Simulation summary

When the (301) Pd₅Fe₄ surface (space group I4/mmm) (slab: large) is calculated with learned potential, on a structure that it relaxed and DFT didn't, the MLIP adsorption energy of H (MLIP-relaxed structure, no DFT relaxation) is -0.42 eV, the MLIP adsorption energy of S (MLIP-relaxed structure, no DFT relaxation) is -1.93 eV and the ΔΔE_ads(H − S) with both relaxation and energies from a machine-learning interatomic potential and no DFT relaxation is 1.50 eV.